When Sc5Ag (Cm) is calculated with r²SCAN, the energy above hull is 68 meV/atom, the cohesive energy is 3.86 eV/atom, the states at Fermi level is 0.72 per eV per atom, the unenhanced Sommerfeld coefficient is 10.20 mJ/(mol K²) and the density is 3.94 g/cm³.

When SrYNi₂P₂ (P-3m1, trigonal) is calculated with r²SCAN, the energy above hull is 12 meV/atom, the cohesive energy is 4.82 eV/atom, the states at Fermi level is 0.29 per eV per atom, the unenhanced Sommerfeld coefficient is 4.20 mJ/(mol K²) and the density is 5.39 g/cm³.

We ran r²SCAN on Sc₁₀Sn₃Te₃ (P-62m, hexagonal) and found that its energy above hull is 36 meV/atom, its cohesive energy is 4.41 eV/atom, its states at Fermi level is 0.52 per eV per atom, its unenhanced Sommerfeld coefficient is 19.7 mJ/(mol K²), its density is 5.35 g/cm³ and its formation energy with spin-orbit coupling is -0.854 eV/atom.

When ZrRhPtZn (I-4m2, tetragonal) is calculated with r²SCAN, the energy above hull is 4 meV/atom, the cohesive energy is 5.48 eV/atom, the states at Fermi level is 0.29 per eV per atom, the unenhanced Sommerfeld coefficient is 2.68 mJ/(mol K²), the density is 11.96 g/cm³ and the formation energy with spin-orbit coupling is -0.898 eV/atom.

When YScAgZn (F-43m, cubic) is calculated with r²SCAN, the energy above hull is 46 meV/atom, the cohesive energy is 3.44 eV/atom, the states at Fermi level is 0.76 per eV per atom, the unenhanced Sommerfeld coefficient is 7.12 mJ/(mol K²) and the density is 5.97 g/cm³.

We ran r²SCAN on SrIrAl₄ (Pmma, orthorhombic) and found that its energy above hull is 13 meV/atom, its cohesive energy is 4.50 eV/atom, its states at Fermi level is 0.28 per eV per atom, its unenhanced Sommerfeld coefficient is 3.96 mJ/(mol K²), its density is 5.40 g/cm³ and its formation energy with spin-orbit coupling is -0.616 eV/atom.

When Co₂Rh₅Ir₂ (C2/m, monoclinic) is calculated with r²SCAN, the energy above hull is 52 meV/atom, the cohesive energy is 5.63 eV/atom, the states at Fermi level is 1.07 per eV per atom, the unenhanced Sommerfeld coefficient is 22.59 mJ/(mol K²), the density is 14.09 g/cm³ and the formation energy with spin-orbit coupling is 0.018 eV/atom.

When Y6SbS4 (Cmcm) is calculated with r²SCAN, the energy above hull is 8 meV/atom, the cohesive energy is 5.46 eV/atom, the states at Fermi level is 0.56 per eV per atom, the unenhanced Sommerfeld coefficient is 14.6 mJ/(mol K²), the density is 5.07 g/cm³ and the formation energy with spin-orbit coupling is -1.910 eV/atom.